First-principles data

1. BiPtTe [P3m1]: r2SCAN+rVV10 cell volume V 77.43 Å³, number of formula units Z 1
2. ZrNb3C3 [R3m]: DFT (PBEsol) cell volume V (hexagonal axes, Z = 3) 266.6 Å³
3. AlAg2BO4 [I-4, No. 82]: WC volume of the conventional unit cell 174.1 Å³, number of formula units Z 2, volume per atom 10.88 Å³
4. Cu2ZnSnSe4 [P-42m]: rev-vdW-DF2 unit cell volume (8 atoms) 188.2 Å³, volume per atom 23.53 Å³
5. rocksalt potassium iodide: DFT (LDA) unit-cell volume 316.9 Å³, number of atoms in the cell 8
6. La2HgPbSi2 [Imm2]: DFT (PBEsol) cell volume V 302.9 Å³, number of atoms in the cell 12
7. La4Si4O13 [P-1, No. 2]: DFT (r2SCAN) cell volume V 574.6 Å³, number of atoms in the cell 42
8. ordered TiSn0.5Si0.5O4 [Imm2, No. 44]: SevenNet-0+D3(BJ) (machine-learned potential) cell volume V 246.2 Å³, number of atoms in the cell 24, volume per atom 10.26 Å³